Calculations on LaPdAu3 in P21/m with DFT (r2SCAN) yield an interband contribution to ε_2 at 0.5 eV of 70, an interband contribution to ε_2 at 0.75 eV of 55, an interband contribution to ε_2 at 1 eV of 38, an interband contribution to ε_2 at 1.25 eV of 26, an interband contribution to ε_2 at 1.5 eV of 18 and an interband contribution to ε_2 at 2 eV of 14.
Calculations on PtPdIn in C2/m with HISS yield a computed energy gap of 0.00 eV.
With r2SCAN+rVV10, we obtain for SrS(100) [Fm-3m] on Ag3AsS3(11-20) [R3c] a separation work of 0.632 J m-2, a closest atomic contact across the interface of 2.35 angstrom and an interface dipole of -1.70 eV.
Calculations on MgPdAl3 in Pnma with DFT (r2SCAN) yield a shear elastic modulus of 31.7 GPa, a Young's modulus E of 84.7 GPa, a Poisson ratio (ν) of 0.34, a density of 4.00 g cm⁻³, a bulk modulus of 85.3 GPa and an A_U of 1.1.
Calculations on Ba2SrSc2O6 in I4/mmm with DFT (r2SCAN) yield a m*_DOS (electrons) of 2.4 m0, an effective density of states in the conduction band at 300 K of 9.6e+19 cm⁻³, an energy of the next conduction band above the lowest one of 1.38 eV, an effective mass of a hole (m*_h) of 1.4 m0, a valence band DOS mass of 2.4 m0 and a valence band effective density of states N_v at 300 K of 9.5e+19 cm⁻³.
Calculations on W2MoReSe8 in Imm2 (+3% (010) biaxial strain) with GFN1-xTB (tight binding) (remark: doubtful: it relaxed to a cell whose proportions differ from the given one's by over 8%) yield an average volume per atom of 20.0 Å³ per atom.
With DFT (r2SCAN), we obtain for Ba2Ta6O15(SeO3)2 in C2/m (at 300 K) an ω at 50% κ_ph accumulation of 48 cm⁻¹ and an ω at 90% κ_ph accumulation of 270 cm⁻¹.
With PET-MAD-S 1.6 (machine-learned potential), we obtain for ordered In0.5Ga0.5Bi in Pmm2 a softest optical mode frequency at q = 0 (negative if unstable) of 24.85 cm⁻¹.
Calculations on the (510) surface of Cu5Zn2Ga2 in C2/m (Ga-terminated, with Cu5Zn2 beneath) with DFT (r2SCAN) yield an out-of-plane displacement of outer gallium atoms (positive away from the slab centre) of 0.11 angstrom.
With r2SCAN+rVV10, we obtain for AgNTe2 in Cmmm an Ag 4d electron count per atom (filled states) of 9.8, an occupied Ag 4d band center relative to the Fermi level of -4.77 eV, a N 2p electron count per atom (filled states) of 3.0, an occupied N 2p band center relative to the Fermi level of -6.87 eV, a Te 5s electron count per atom (filled states) of 1.9 and an occupied Te 5s band center relative to the Fermi level of -11.25 eV.
With r2SCAN+rVV10, we obtain for Ba2NF(10-14) [R-3m] on CuInSe2(110) [I-42d] a separation work of 0.799 J m-2, a closest atomic contact across the interface of 2.12 angstrom and an interface dipole of -2.60 eV.
With r2SCAN with spin–orbit coupling, we obtain for positive charge carriers (holes) in LaBiO4 in P21/c (remark: The undoped crystal's own electrons and holes change the coefficient by 10 μV/K or more up to 10¹⁸ per cm³ at 900 K, and the second set's often at heavier doping and lower temperature too. Those values hang on the gap, and on giving electrons and holes the same relaxation time. r2SCAN usually makes a gap too narrow. HSE06 gives these bands a gap of 2.23 eV) a Seebeck coefficient α for a doping density of 1e+18/cm³ at 300 K of 671 μV K⁻¹, a Seebeck coefficient α for a doping density of 1e+19/cm³ at 300 K of 473 μV K⁻¹, a Seebeck coefficient α for a doping density of 1e+20/cm³ at 300 K of 277 μV K⁻¹ and a Seebeck coefficient α for a doping density of 1e+21/cm³ at 300 K of 102 μV K⁻¹.
With DFT (r2SCAN), we obtain for SrFe5P3 in Cmcm an EFG tensor eigenvalue V_zz for Sr of 1.14 ×10²¹ V/m², an EFG asymmetry parameter η at the Sr site of 0.24, a magnitude of C_Q(Sr) of 8.44 MHz and a maximum strontium nuclear quadrupole resonance (NQR) frequency of 1.40 MHz.
Calculations on HfPtSi in P-62m with TPSS (remark: doubtful: it includes the strain energy of another functional's geometry) yield an energy relative to the F-43m phase of -126.8 meV/atom.
With DFT (r2SCAN), we obtain for Mn5Rh6Sb in Immm a magnetization of 1.51 T and a Fermi-level spin polarization of 45 %.
With PET-OMat-S (machine-learned potential), we obtain for Zr2FeSi2 in C2/m (uniaxial [001] strain of -1.5%) a strain energy E_s of 2.419 meV/atom and a uniaxial stress (tension positive) of -3.251 GPa.
Calculations on Li2YbGeO2S2 in C2 with r2SCAN shifted to the HSE06 gap yield a refractive index at 589 nm for light polarized at 9° to a of 2.23, a n (λ = 589 nm, E nearly ⊥ ab) of 2.29 and a refractive index n along [010] at λ = 589 nm of 2.31.
With r2SCAN+rVV10 with HSE06 band edges, we obtain for a Se_In center in In2Se2S in C2/m (site multiplicity 4, Wyckoff letter i, coordinates 0.12, 0, 0.44) (remark: The perfect crystal gains by a distortion that a defect or a carrier set off in another calculation, so it is probably unstable at 0 K, and these numbers are for the undistorted form) a ZPL energy for electron capture by the +1 charge state of 1.01 eV, a reorganisation energy λ for electron capture by a centre of charge +1 of 0.80 eV, a mean phonon energy ħω for electron capture at q = +1 of 15 meV, a lower-bound estimate of the Huang–Rhys parameter S for electron trapping in charge state +1 of 53.1 and a classical electron capture barrier ΔE_b (initial charge +1) of 0.01 eV.
Calculations on TlSnVF6 in P1 with r2SCAN+U yield a magnetization of 0.16 T.
Calculations on Janus SnSeS (temp. 600 K) with r2SCAN+rVV10 yield a third-order force as a percentage of the second-order force for classical thermal displacements of 23, a 4ph percentage of the scattering rate of heat-carrying modes of 9 and a percentage contribution of tunneling to thermal conductivity of 2.
Calculations on HfZrRh2Pd2Ag2 in Pmmm (1 + 1 superlattice) with PET-OMAD-S (machine-learned potential) yield an average volume per atom of 15.8 Å³ per atom.
Calculations on Zn3Ga in P21/m with DFT (r2SCAN) yield a nearest-neighbour Zn–Ga distance of 2.49 angstrom and a smallest zinc–zinc separation d_min of 2.49 angstrom.
Calculations on Ni2Pt2GeSi in P4mm with DFT (r2SCAN) yield a formation energy of -0.51 eV atom⁻¹.
Calculations on the (102) surface of ZrCuSi2 in P4/nmm (ending in CuSi over Zr) with DFT (r2SCAN) yield a surface formation energy of 1.72 J m-2.